RbCoGe2O6 in R3 | r²SCAN+rVV10 | total magnetic moment 0.00 μB per formula unit